DFT results

Q: What does PBEsol + spin-orbit coupling give for LaIrGe (I41md)?
A: The critical temperature Tc (Coulomb pseudopotential μ* = 0.10) is 0.87 K and the critical temperature Tc (Coulomb pseudopotential μ* = 0.16) is 0.23 K.

Q: What does PBEsol + spin-orbit coupling give for Ca2PdPt2 (Immm)?
A: The critical temperature Tc (Coulomb pseudopotential μ* = 0.10) is 0.00 K and the critical temperature Tc (Coulomb pseudopotential μ* = 0.16) is 0.00 K.